Calculations on monoclinic Cl2 O2 Rb5 (space group C2/m, no. 12) with r2SCAN+rVV10 yield a formation energy relative to the convex hull of 80 meV atom⁻¹, a crystal binding energy relative to isolated atoms of 2.97 eV atom⁻¹, a D(E_F) of 0.19 per eV per atom, a band value of the electronic specific heat coefficient of 4.14 mJ/(mol K²) and a density of 3.21 g/cm3.
Calculations on hexagonal In1 Ni1 Ti1 (space group P6_3/mmc, no. 194) with r2SCAN yield a formation energy relative to the convex hull of 96 meV atom⁻¹, a crystal binding energy relative to isolated atoms of 4.20 eV atom⁻¹, a D(E_F) of 0.55 per eV per atom, a band value of the electronic specific heat coefficient of 3.90 mJ/(mol K²) and a density of 7.84 g/cm3.
With PBEsol+DMFT, we obtain for rhombohedral Co3 Ni1 Ta1 Ti1 (space group R3m, no. 160) a Sommerfeld coefficient γ of 31.740 mJ/(mol K²).
Calculations on tetragonal Cu3 Ir4 (space group I4/mmm, no. 139) with PBEsol+DMFT yield a Sommerfeld coefficient γ of 12.096 mJ/(mol K²).
Calculations on rhombohedral Ni1 Te1 Y2 (space group R3m, no. 160) with r2SCAN+rVV10 yield a formation energy relative to the convex hull of 110 meV atom⁻¹, a crystal binding energy relative to isolated atoms of 4.91 eV atom⁻¹, a D(E_F) of 0.32 per eV per atom, a band value of the electronic specific heat coefficient of 3.00 mJ/(mol K²), a density of 5.92 g/cm3 and a DFT+SOC formation energy of -0.885 eV atom⁻¹.
Calculations on tetragonal Mg2 Sb1 Sc1 (space group P4/mmm, no. 123) with r2SCAN yield a formation energy relative to the convex hull of 148 meV atom⁻¹, a crystal binding energy relative to isolated atoms of 2.91 eV atom⁻¹, a D(E_F) of 0.52 per eV per atom, a band value of the electronic specific heat coefficient of 4.88 mJ/(mol K²), a density of 4.12 g/cm3 and a DFT+SOC formation energy of -0.411 eV atom⁻¹.
With r2SCAN+rVV10, we obtain for SnSbBS4 (space group P21) a 50 K vibrational entropy of 35.0 J/(mol K), a 100 K vibrational entropy of 85.4 J/(mol K), a 200 K vibrational entropy of 163.8 J/(mol K), a 298 K vibrational entropy of 219.8 J/(mol K), a 600 K vibrational entropy of 330.4 J/(mol K) and a 1000 K vibrational entropy of 416.5 J/(mol K).
With r2SCAN, we obtain for orthorhombic Co2 Ge2 Zn1 (space group Pmma, no. 51) a formation energy relative to the convex hull of 67 meV atom⁻¹, a crystal binding energy relative to isolated atoms of 3.76 eV atom⁻¹, a D(E_F) of 0.33 per eV per atom, a band value of the electronic specific heat coefficient of 3.95 mJ/(mol K²) and a density of 8.32 g/cm3.
With r2SCAN, we obtain for orthorhombic cerium disulfide (CeS2) (space group Pnma, no. 62) a formation energy relative to the convex hull of 7 meV atom⁻¹, a crystal binding energy relative to isolated atoms of 5.35 eV atom⁻¹, a D(E_F) of 0.04 per eV per atom, a band value of the electronic specific heat coefficient of 0.24 mJ/(mol K²) and a density of 5.02 g/cm3. In the lab, it shows a density of 4.9 g/cm³ (orthorhombic). In the lab, CeS2 (phase not stated) shows a cohesive energy of 385.25 kcal/mol.
Calculations on tetragonal Co2 Pt3(110) surface (space group I4/mmm, no. 139) (3.8 Å thick) with PBEsol+DMFT yield a Sommerfeld coefficient γ of 152.20 mJ/(mol K²).
Calculations on full-Heusler Cu2MnIn with r2SCAN yield a 50 K vibrational entropy of 20.0 J/(mol K), a 100 K vibrational entropy of 57.6 J/(mol K), a 200 K vibrational entropy of 114.8 J/(mol K), a 298 K vibrational entropy of 152.4 J/(mol K), a 600 K vibrational entropy of 220.4 J/(mol K) and a 1000 K vibrational entropy of 271.2 J/(mol K).
Calculations on tetragonal Cu1 Ga3 Pr1 (space group I4mm, no. 107) with r2SCAN yield a formation energy relative to the convex hull of 0.0 meV atom⁻¹, a D(E_F) of 0.27 per eV per atom, a band value of the electronic specific heat coefficient of 3.20 mJ/(mol K²) and a density of 7.39 g/cm3.
With r2SCAN, we obtain for triclinic Au1 La4 Pd7 (space group P-1, no. 2) a formation energy relative to the convex hull of 83 meV atom⁻¹, a crystal binding energy relative to isolated atoms of 4.77 eV atom⁻¹, a D(E_F) of 0.44 per eV per atom, a band value of the electronic specific heat coefficient of 12.6 mJ/(mol K²), a density of 9.55 g/cm3 and a DFT+SOC formation energy of -0.786 eV atom⁻¹.
Calculations on tetragonal Ir2 Ru1 Ti3 (space group P4/mmm, no. 123) with r2SCAN yield a formation energy relative to the convex hull of 49 meV atom⁻¹, a crystal binding energy relative to isolated atoms of 6.64 eV atom⁻¹, a D(E_F) of 0.66 per eV per atom, a band value of the electronic specific heat coefficient of 9.36 mJ/(mol K²), a density of 11.81 g/cm3 and a DFT+SOC formation energy of -0.867 eV atom⁻¹.
With PBEsol, we obtain for rhombohedral In1 Sc1 Se2 (space group R-3m, no. 166) an entropy at 298.15 K of 166.32 J/(mol K).
Calculations on hexagonal Al3 Cu1 Ti2 (space group P6_3/mmc, no. 194) with PBEsol+DMFT yield a Sommerfeld coefficient γ of 16.872 mJ/(mol K²).